Simulation summary

1. Y5IrTe4 (space group C2/m): r²SCAN volume of the unit cell (20 atoms) 580.6 Å³, volume per atom 29.03 Å³
2. K2HgSiS4 (space group I-42m): r²SCAN unit cell volume (16 atoms) 451.4 Å³, volume per atom 28.21 Å³
3. GeBi2S2Te2 (space group R3m): rev-vdW-DF2 unit cell volume (hexagonal axes) 595.4 Å³, number of formula units Z 3
4. NaLiMnI2Br2 (space group C2): GGA-PBEsol volume of the unit cell (Z = 2) 450.9 Å³, volume per atom 32.20 Å³
5. AgRhP2Se6 (space group P-31c): r²SCAN+rVV10 cell volume (Z = 2) 462.2 Å³, volume per atom 23.11 Å³
6. MgYAu2 (space group Amm2): r²SCAN volume of the unit cell (8 atoms) 175.0 Å³, volume per atom 21.88 Å³
7. CdHgCl2Br2 (space group Pm): PBE+D3(BJ) unit cell volume 166.5 Å³, number of formula units Z 1
8. In2WO5 (space group P21): r²SCAN volume of the unit cell 207.7 Å³, number of formula units Z 2
9. WAuNi2 (space group I-4m2): EAM (force field) cell volume (8 atoms) 110.4 Å³
10. Si3P2 (space group C2/m): r²SCAN volume of the unit cell 455.2 Å³, number of atoms in the cell 20, volume per atom 22.76 Å³
11. Ti3TeS5 (space group Cm): r²SCAN+D3(BJ) cell volume V (Z = 2) 372.1 Å³
12. TiWMoCo (space group Imm2): HSE volume of the conventional unit cell 118.9 Å³, number of formula units Z 2
13. Fe2SbSe4Cl (space group C2/c): r²SCAN+rVV10 unit cell volume (32 atoms) 793.3 Å³
14. orthorhombic YbMnO3: r²SCAN+U unit cell volume (Z = 4) 219.0 Å³, volume per atom 10.95 Å³
15. alpha-NaSbS2: HSEsol unit cell volume 377.1 Å³, number of atoms in the cell 16
16. Ti2NbN3 (space group P-3m1): AM05 unit cell volume 58.63 Å³, number of atoms in the cell 6, volume per atom 9.771 Å³